Computed values

Compound, Space group, Method, Result
Y6Ni2Sn, Immm, DFT-r2SCAN, cell volume 928.8 Å³; number of formula units Z 4; volume per atom 25.80 Å³
Ta2TiSi2C5, P3m1, OFR2, cell volume 123.8 Å³; number of atoms in the cell 10
lanarkite (Pb2SO5), -, LAK, cell volume (Z = 4) 508.6 Å³
cubic N2O4, Im-3, r2SCAN+U+rVV10, cell volume (Z = 6) 438.8 Å³; volume per atom 12.19 Å³
Mg2Cu, Fddd, DFT-r2SCAN, cell volume (Z = 16) 847.2 Å³
HfMoTiN3, P-3m1, PET-OMAD-S (machine-learned potential), cell volume (12 atoms) 122.7 Å³
CsAu2Bi2, P21/m, r2SCAN+rVV10, cell volume 295.5 Å³; number of atoms in the cell 10
NaMnF4, P2_1/c, r2SCAN+U, cell volume (12 atoms) 154.1 Å³
Ti3Re3Si2P, P-62m, DFT-PBE, cell volume (Z = 1) 128.4 Å³; volume per atom 14.27 Å³
niccolite (NiAs), -, DFT-r2SCAN, cell volume 56.36 Å³; number of atoms in the cell 4
ScCo2Ga2, I4/mmm, DFT-PBEsol, cell volume (Z = 2) 147.7 Å³
Ca2Ir4ZnGa3, P-4m2, DFT-HSE06, cell volume 181.4 Å³; number of atoms in the cell 10; volume per atom 18.14 Å³